Simulation summary

Zr2S2SeTe (P3m1), biaxially strained by +1.5% in the (0001) plane, cell otherwise fixed by r²SCAN+D3(BJ) -> softest optical mode frequency at q = 0 (negative if unstable) 24.27 cm⁻¹
Au2MgSr2 (P4/mbm) by r²SCAN -> bandwidth of hyperbolic dispersion 0.00 eV, average interband ε₂ between 800 and 2500 nm 29
TlInTi2O7 (C2) by r²SCAN+D3(BJ)-ATM -> computed bandgap 2.6 eV
Sc2MnSe4 (C2/m), at a temperature of 300 K by r²SCAN -> phonon thermal conductivity along the a axis 2.1 W/m·K, phonon thermal conductivity along b 3.9 W/m·K, κ_lat (c axis) 2.7 W/m·K
TaZrLaN3 (P21/m) by r²SCAN -> electric field gradient V_zz at La -9.99 ×10²¹ V/m², quadrupole asymmetry parameter for lanthanum 0.29, magnitude of C_Q(La) 49.7 MHz, highest pure quadrupole resonance frequency of lanthanum 10.6 MHz, electric field gradient V_zz at Zr -3.93 ×10²¹ V/m², quadrupole asymmetry parameter for zirconium 0.91
GaAu7 (Fm-3m) by LDA -> density of electronic states g(E) within roughly 0.2 eV on either side of the Fermi level 0.326 states/eV per atom
Gd6C3Cl5 (C2/m), 155Gd Mössbauer resonance by r²SCAN -> average Mössbauer isomer shift (IS) referenced to a source in a matrix of SmPd3 0.44 mm/s
SnPbSr2Li4 (Pmm2) by r²SCAN -> avg. Bader charge (Li) 0.84 e, avg. Bader charge (Sr) 1.31 e, avg. Bader charge (Pb) -2.97 e, avg. Bader charge (Sn) -3.03 e